Calculations on MnPd7 (Cmmm) with DFT (PBEsol) yield a unit-cell volume (16 atoms) of 230.7 Å³.
With HSE06+D3(BJ), we obtain for BiTlSe3 (R3m) a unit-cell volume (hexagonal axes, Z = 3) of 392.1 Å³.